Computed values

DFT (r2SCAN) predicts that orthorhombic ScAl in Pbam has an ω_p of 3.20 eV, a √⟨v_F²⟩ of 3.76 ×10⁵ m/s, a ρλ of 19.6 ×10⁻¹⁶ Ω m², a lowest plasma frequency ω_p of 2.89 eV, a largest principal value of ω_p of 3.43 eV and a product of resistivity and electron mean free path along the most favourable axis of 16.4 ×10⁻¹⁶ Ω m². DFT (r2SCAN) gives monoclinic Co2Ni8Zn in C2/m an ω_p of 5.40 eV, a √⟨v_F²⟩ of 3.90 ×10⁵ m/s, a ρλ of 9.94 ×10⁻¹⁶ Ω m², a lowest plasma frequency ω_p of 5.18 eV, a largest principal value of ω_p of 5.52 eV and a product of resistivity and electron mean free path along the most favourable axis of 9.52 ×10⁻¹⁶ Ω m². DFT (r2SCAN) predicts that tetragonal Ba2Mg2SnSi in P4mm has an ω_p of 1.22 eV, a √⟨v_F²⟩ of 4.46 ×10⁵ m/s, a ρλ of 156 ×10⁻¹⁶ Ω m², a lowest plasma frequency ω_p of 0.74 eV, a largest principal value of ω_p of 1.40 eV and a product of resistivity and electron mean free path along the most favourable axis of 125 ×10⁻¹⁶ Ω m². DFT (r2SCAN) gives monoclinic CaMg3Ga2 in C2/m an ω_p of 3.91 eV, a √⟨v_F²⟩ of 6.16 ×10⁵ m/s, a ρλ of 20.8 ×10⁻¹⁶ Ω m², a lowest plasma frequency ω_p of 3.24 eV, a largest principal value of ω_p of 4.38 eV and a product of resistivity and electron mean free path along the most favourable axis of 16.8 ×10⁻¹⁶ Ω m². DFT (r2SCAN) gives CaBiRh2O6 in R3 an ω_p of 0.95 eV, a √⟨v_F²⟩ of 0.90 ×10⁵ m/s, a ρλ of 56.1 ×10⁻¹⁶ Ω m², a lowest plasma frequency ω_p of 0.74 eV, a largest principal value of ω_p of 1.03 eV and a product of resistivity and electron mean free path along the most favourable axis of 46.6 ×10⁻¹⁶ Ω m². DFT (r2SCAN) gives orthorhombic YbAu in Pnma an ω_p of 3.21 eV, a √⟨v_F²⟩ of 3.56 ×10⁵ m/s, a ρλ of 17.9 ×10⁻¹⁶ Ω m², a lowest plasma frequency ω_p of 2.76 eV, a largest principal value of ω_p of 3.60 eV and a product of resistivity and electron mean free path along the most favourable axis of 14.2 ×10⁻¹⁶ Ω m². DFT (r2SCAN) predicts that SrGa2H2 in P-3m1 has an ω_p of 1.23 eV, a √⟨v_F²⟩ of 5.10 ×10⁵ m/s, a ρλ of 180 ×10⁻¹⁶ Ω m², a lowest plasma frequency ω_p of 1.04 eV, a largest principal value of ω_p of 1.31 eV and a product of resistivity and electron mean free path along the most favourable axis of 169 ×10⁻¹⁶ Ω m². r²SCAN+rVV10 gives hexagonal CsYbS2 in P63/mmc an ω_p of 0.58 eV, a √⟨v_F²⟩ of 0.95 ×10⁵ m/s, a ρλ of 185 ×10⁻¹⁶ Ω m², a lowest plasma frequency ω_p of 0.06 eV, a largest principal value of ω_p of 0.71 eV and a product of resistivity and electron mean free path along the most favourable axis of 125 ×10⁻¹⁶ Ω m². DFT (r2SCAN) gives tetragonal TaRuCu2 in I4/mmm an ω_p of 4.73 eV, a √⟨v_F²⟩ of 5.25 ×10⁵ m/s, a ρλ of 13.2 ×10⁻¹⁶ Ω m², a lowest plasma frequency ω_p of 3.75 eV, a largest principal value of ω_p of 5.15 eV and a product of resistivity and electron mean free path along the most favourable axis of 10.7 ×10⁻¹⁶ Ω m². DFT (r2SCAN) predicts that Mg5Zn3 in Cmmm has an ω_p of 7.32 eV, a √⟨v_F²⟩ of 11.0 ×10⁵ m/s, a ρλ of 10.5 ×10⁻¹⁶ Ω m², a lowest plasma frequency ω_p of 7.25 eV, a largest principal value of ω_p of 7.39 eV and a product of resistivity and electron mean free path along the most favourable axis of 10.3 ×10⁻¹⁶ Ω m². DFT (r2SCAN) gives rhombohedral LaMg2Au2Ge2 in R-3m an ω_p of 4.02 eV, a √⟨v_F²⟩ of 7.68 ×10⁵ m/s, a ρλ of 24.8 ×10⁻¹⁶ Ω m², a lowest plasma frequency ω_p of 3.82 eV, a largest principal value of ω_p of 4.39 eV and a product of resistivity and electron mean free path along the most favourable axis of 21.1 ×10⁻¹⁶ Ω m². DFT (r2SCAN) predicts that GaAl in C2/m has an ω_p of 12.84 eV, a √⟨v_F²⟩ of 16.9 ×10⁵ m/s, a ρλ of 5.21 ×10⁻¹⁶ Ω m², a lowest plasma frequency ω_p of 12.49 eV, a largest principal value of ω_p of 13.39 eV and a product of resistivity and electron mean free path along the most favourable axis of 4.85 ×10⁻¹⁶ Ω m². DFT (r2SCAN) gives ZrBe13 in Fm-3c an ω_p of 4.30 eV, a √⟨v_F²⟩ of 5.93 ×10⁵ m/s and a ρλ of 17.2 ×10⁻¹⁶ Ω m². DFT (r2SCAN) gives tetragonal Ti4Co5Ni in P4/mmm an ω_p of 2.57 eV, a √⟨v_F²⟩ of 2.52 ×10⁵ m/s, a ρλ of 20.4 ×10⁻¹⁶ Ω m², a lowest plasma frequency ω_p of 1.79 eV, a largest principal value of ω_p of 2.88 eV and a product of resistivity and electron mean free path along the most favourable axis of 16.2 ×10⁻¹⁶ Ω m². DFT (r2SCAN) gives Y5Sc4Ga4 in I4/m an ω_p of 1.66 eV, a √⟨v_F²⟩ of 1.96 ×10⁵ m/s, a ρλ of 37.3 ×10⁻¹⁶ Ω m², a lowest plasma frequency ω_p of 1.53 eV, a largest principal value of ω_p of 1.91 eV and a product of resistivity and electron mean free path along the most favourable axis of 28.8 ×10⁻¹⁶ Ω m². DFT (r2SCAN) predicts that orthorhombic Zr3Ni2Si3 in Cmcm has an ω_p of 3.13 eV, a √⟨v_F²⟩ of 3.68 ×10⁵ m/s, a ρλ of 19.2 ×10⁻¹⁶ Ω m², a lowest plasma frequency ω_p of 2.46 eV, a largest principal value of ω_p of 3.44 eV and a product of resistivity and electron mean free path along the most favourable axis of 15.7 ×10⁻¹⁶ Ω m². DFT (r2SCAN) gives tetragonal Sc3VRu4 in P4/mmm an ω_p of 5.37 eV, a √⟨v_F²⟩ of 6.62 ×10⁵ m/s, a ρλ of 12.0 ×10⁻¹⁶ Ω m², a lowest plasma frequency ω_p of 3.99 eV, a largest principal value of ω_p of 5.95 eV and a product of resistivity and electron mean free path along the most favourable axis of 9.71 ×10⁻¹⁶ Ω m². DFT (r2SCAN) gives monoclinic ScHf2Ti3N6 in C2/m an ω_p of 5.69 eV, a √⟨v_F²⟩ of 5.98 ×10⁵ m/s, a ρλ of 9.64 ×10⁻¹⁶ Ω m², a lowest plasma frequency ω_p of 5.14 eV, a largest principal value of ω_p of 6.18 eV and a product of resistivity and electron mean free path along the most favourable axis of 8.55 ×10⁻¹⁶ Ω m². DFT (r2SCAN) predicts that hexagonal Ba2SrGa2Al3 in P63/mmc has an ω_p of 2.91 eV, a √⟨v_F²⟩ of 4.48 ×10⁵ m/s, a ρλ of 27.1 ×10⁻¹⁶ Ω m², a lowest plasma frequency ω_p of 2.84 eV, a largest principal value of ω_p of 2.95 eV and a product of resistivity and electron mean free path along the most favourable axis of 26.8 ×10⁻¹⁶ Ω m². DFT (r2SCAN) predicts that orthorhombic TiMn6Al5 in Immm has an ω_p of 3.89 eV, a √⟨v_F²⟩ of 4.20 ×10⁵ m/s, a ρλ of 17.7 ×10⁻¹⁶ Ω m², a lowest plasma frequency ω_p of 3.33 eV, a largest principal value of ω_p of 4.20 eV and a product of resistivity and electron mean free path along the most favourable axis of 15.3 ×10⁻¹⁶ Ω m². DFT (r2SCAN) gives tetragonal Mn6CoNi in P4/mmm an ω_p of 3.21 eV, a √⟨v_F²⟩ of 3.77 ×10⁵ m/s, a ρλ of 19.9 ×10⁻¹⁶ Ω m², a lowest plasma frequency ω_p of 2.79 eV, a largest principal value of ω_p of 3.40 eV and a product of resistivity and electron mean free path along the most favourable axis of 17.7 ×10⁻¹⁶ Ω m². DFT (r2SCAN) gives Ti4Fe3Pt in P4/mmm an ω_p of 4.40 eV, a √⟨v_F²⟩ of 4.39 ×10⁵ m/s, a ρλ of 12.1 ×10⁻¹⁶ Ω m², a lowest plasma frequency ω_p of 4.34 eV, a largest principal value of ω_p of 4.52 eV and a product of resistivity and electron mean free path along the most favourable axis of 11.3 ×10⁻¹⁶ Ω m². DFT (r2SCAN) gives orthorhombic Pd5Pt6Au in Immm an ω_p of 5.61 eV, a √⟨v_F²⟩ of 3.44 ×10⁵ m/s, a ρλ of 6.59 ×10⁻¹⁶ Ω m², a lowest plasma frequency ω_p of 5.41 eV, a largest principal value of ω_p of 5.83 eV and a product of resistivity and electron mean free path along the most favourable axis of 6.29 ×10⁻¹⁶ Ω m². DFT (r2SCAN) gives cubic YB12 in Fm-3m an ω_p of 5.32 eV, a √⟨v_F²⟩ of 10.7 ×10⁵ m/s and a ρλ of 18.6 ×10⁻¹⁶ Ω m². r²SCAN+rVV10 gives tetragonal Sr2CaSnN in P4/mmm an ω_p of 2.70 eV, a √⟨v_F²⟩ of 3.59 ×10⁵ m/s, a ρλ of 26.2 ×10⁻¹⁶ Ω m², a lowest plasma frequency ω_p of 2.16 eV, a largest principal value of ω_p of 3.55 eV and a product of resistivity and electron mean free path along the most favourable axis of 14.4 ×10⁻¹⁶ Ω m². DFT (r2SCAN) gives orthorhombic Sr3Ag4Si4 in Immm an ω_p of 4.05 eV, a √⟨v_F²⟩ of 5.91 ×10⁵ m/s, a ρλ of 18.5 ×10⁻¹⁶ Ω m², a lowest plasma frequency ω_p of 3.80 eV, a largest principal value of ω_p of 4.36 eV and a product of resistivity and electron mean free path along the most favourable axis of 16.5 ×10⁻¹⁶ Ω m². DFT (r2SCAN) predicts that rhombohedral CaTaAs2 in R-3m has an ω_p of 3.49 eV, a √⟨v_F²⟩ of 4.43 ×10⁵ m/s, a ρλ of 20.0 ×10⁻¹⁶ Ω m², a lowest plasma frequency ω_p of 1.65 eV, a largest principal value of ω_p of 4.11 eV and a product of resistivity and electron mean free path along the most favourable axis of 14.5 ×10⁻¹⁶ Ω m². DFT (r2SCAN) predicts that rhombohedral MgNb3Fe8 in R3m has an ω_p of 2.77 eV, a √⟨v_F²⟩ of 2.22 ×10⁵ m/s, a ρλ of 15.8 ×10⁻¹⁶ Ω m², a lowest plasma frequency ω_p of 2.49 eV, a largest principal value of ω_p of 2.90 eV and a product of resistivity and electron mean free path along the most favourable axis of 14.2 ×10⁻¹⁶ Ω m². DFT (r2SCAN) predicts that monoclinic LaMg3Zn in P21/m has an ω_p of 3.05 eV, a √⟨v_F²⟩ of 3.39 ×10⁵ m/s, a ρλ of 19.8 ×10⁻¹⁶ Ω m², a lowest plasma frequency ω_p of 2.46 eV, a largest principal value of ω_p of 3.33 eV and a product of resistivity and electron mean free path along the most favourable axis of 16.9 ×10⁻¹⁶ Ω m². DFT (r2SCAN) predicts that BaIn3Ge2 in C2/m has an ω_p of 2.78 eV, a √⟨v_F²⟩ of 5.39 ×10⁵ m/s, a ρλ of 36.0 ×10⁻¹⁶ Ω m², a lowest plasma frequency ω_p of 2.42 eV, a largest principal value of ω_p of 3.25 eV and a product of resistivity and electron mean free path along the most favourable axis of 26.5 ×10⁻¹⁶ Ω m². DFT (r2SCAN) gives Rh2IrS6 in C2/m an ω_p of 1.75 eV, a √⟨v_F²⟩ of 2.69 ×10⁵ m/s, a ρλ of 45.9 ×10⁻¹⁶ Ω m², a lowest plasma frequency ω_p of 1.33 eV, a largest principal value of ω_p of 2.24 eV and a product of resistivity and electron mean free path along the most favourable axis of 30.1 ×10⁻¹⁶ Ω m². DFT (r2SCAN) gives tetragonal FeRh4Ir4 in I4/mmm an ω_p of 5.03 eV, a √⟨v_F²⟩ of 3.48 ×10⁵ m/s, a ρλ of 7.59 ×10⁻¹⁶ Ω m², a lowest plasma frequency ω_p of 4.73 eV, a largest principal value of ω_p of 5.58 eV and a product of resistivity and electron mean free path along the most favourable axis of 6.14 ×10⁻¹⁶ Ω m².